Simulation summary

Gd3 O24 Y13 (C2, monoclinic) by r2SCAN meta-GGA → E_hull 1 meV/atom, E_coh 7.19 eV per atom, theoretical density 5.54 g/cm3
Ag1 Cl6 Na2 Y1 (R3, rhombohedral) by HSE06 hybrid DFT → calculated Eg 5.30 eV
CaMgSn (P-62m) by r2SCAN meta-GGA → N(EF) with SOC 0.007 per eV per atom
lanthanum silver oxysulfide (LaAgOS) (P4/nmm, tetragonal) by r2SCAN meta-GGA → specific heat at constant volume at 298 K 0.308 J/(g K)
F-43m TbNiSb(110) on F-43m YPtSb(110) by r2SCAN+rVV10 → work of interfacial separation 2.97 J m-2, closest atomic contact across the interface 2.71 Å, potential step due to the interface dipole -0.28 eV
EuZn(OH)₄·H₂O (P1̄, triclinic) by r2SCAN meta-GGA → shortest O–H bond length 0.96 Å, shortest Zn–O bond length 1.94 Å, shortest Eu–O bond length 2.51 Å
Ag2 Al2 Se3 Te1 (C2, monoclinic), Mg_Al by r2SCAN+rVV10 with HSE06 band edges → number of unpaired spins in charge state 0 1, number of unpaired spins in charge state -1 0.00
Cr1 Cu3 Se1 Te3 (R3m, rhombohedral) by DFT (PBEsol) → ΔE_mix vs. P4̄3m CrCu₃Se₄ and P4̄3m CrCu₃Te₄ 0.196 meV/atom, isotropic Poisson ratio (VRH) 0.283, longitudinal sound velocity vl (polycrystalline) 2.986 km/s, isotropic aggregate VS 1.642 km/s, θD from the mean sound velocity 189.9 K
N4 Ti4 Zr1 (I4/m, tetragonal), -3% isotropic strain within the (001) plane by DFT (PBEsol) → lowest Γ-point phonon frequency excluding acoustic modes (imaginary reported as negative) 201.3 cm-1
simple cubic bismuth by r2SCAN+rVV10 → interband imaginary permittivity ε″ at 3 eV 0.06, interband imaginary permittivity ε″ at 5 eV 0.04
LaZr7Si8 (Cm) by PET-OMAD-S (machine-learned potential) (remark: without LO-TO splitting) → highest-frequency Γ mode without LO–TO splitting 411 cm-1
BiSn4S7 (Cm) by r2SCAN+rVV10 → atomic volume 24.3 A^3/atom
Cu2 Na1 Sr2 Y1 Zn2 (P6̄m2, hexagonal) by r2SCAN+rVV10 → bulk modulus B 22 GPa
farringtonite-type cobalt phosphate, V_O⁰, 4e site (0.28, 0.64, 0.45), under O-rich conditions by r2SCAN+U → net magnetic moment change Δμ 0.0 μB
In7S10 (R32) by r2SCAN+rVV10 shifted to the HSE06 gap → ordinary refractive index at 589 nm 2.48, real part of the refractive index for E ∥ c at 589 nm 2.52
Ag2 S3 Sn1 Te1 Zn1 (Cm, monoclinic) by r2SCAN and r2SCAN+rVV10 → high-frequency dielectric constant 8.03, ionic contribution to the dielectric constant 2.87, refractive index n 2.83, optical birefringence 0.050, below-bandgap Fresnel reflectance 0.229, electronic polarisability 32.7 Å³ per formula unit
O3 Rh1 Y1 (Cmcm, orthorhombic) by r2SCAN meta-GGA → energy spacing of the two uppermost valence bands 0.41 eV
CuPdP (P4/nmm) by DFT (PBEsol) → atomic volume 13.3 A^3/atom
B1 K3 S3 (P2₁/c, monoclinic) by r2SCAN+rVV10 → average volume of potassium atoms by Bader partitioning 21.4 Å^3, average volume of boron atoms by Bader partitioning 4.5 Å^3, average volume of sulfur atoms by Bader partitioning 36.1 Å^3
S4 Sr3 Y1 (Cmmm, orthorhombic) by r2SCAN+rVV10 (remark: metallic, and in good metals electrons carry most of the heat) → bulk modulus divided by modulus of rigidity 1.53, longitudinal elastic wave velocity (vl) 5.55 km/s, shear-wave speed cs 3.28 km/s, average sound velocity 3.63 km/s, θD 369 K, κph,min 0.78 W m⁻¹ K⁻¹
La1 Rh1 Si3 (I4mm, tetragonal), (100) surface, La1 Rh1 Si3-terminated, with La1 Rh1 Si3 beneath by r2SCAN meta-GGA → surface energy per unit area 1.20 J m-2
MoSi₂(001) [I4/mmm] on an InGaZnO₄(112̄0) [R3m] substrate by r2SCAN+rVV10 → closest atomic contact across the interface 1.70 Å, potential step due to the interface dipole 0.71 eV
Ti3Co5P4 (Pm) by r2SCAN meta-GGA → total magnetic moment per atom 0.32 μ_B/atom
B6 Bi1 O12 Sb1 (P2, monoclinic) by r2SCANh → atomic volume 11.1 A^3/atom
F3 H2 P1 (Cmc2₁, orthorhombic) by r2SCAN+rVV10 → average net Bader charge per P atom 3.49 e, average net Bader charge per H atom -0.51 e, average net Bader charge per F atom -0.82 e
O3 Sn1 Ti1 (P2₁/m, monoclinic), Nb_Ti by r2SCAN+rVV10 with HSE06 band edges → (−/0) level relative to the valence band maximum 2.58 eV, (−/0) level's depth below the conduction band minimum 0.50 eV
BaGa2UCl8 (Pmmm) by r2SCAN+rVV10 → modulus of the gallium nuclear quadrupole coupling e²Qq/h 7.24 MHz, highest Ga NQR frequency 3.89 MHz
In2 N1 O1 Sr6 (Fm3̄m, cubic) by r2SCAN+rVV10 → E_hull 0.0 meV/atom, E_coh 3.55 eV per atom, theoretical density 4.59 g/cm3
Cr1 S3 Y1 (Pnma, orthorhombic), (010) surface, terminated by a half layer of Cr, with S beneath by r2SCAN meta-GGA → displacement of surface chromium atoms away from the middle of the slab -0.34 Å
V1 Zn2 (C2/m, monoclinic), fixed VAu₂ cell by r2SCAN meta-GGA (remark: doubtful) → N(E) within ~0.4 eV of EF 0.509 states/eV per atom
Ga2 Gd1 (P6/mmm, hexagonal) by r2SCAN meta-GGA → interband imaginary permittivity ε″ at 3 eV 15, interband imaginary permittivity ε″ at 5 eV 11
Mo1 Nb6 W5 (Imm2, orthorhombic) by HSE06 hybrid DFT → calculated Eg 0.00 eV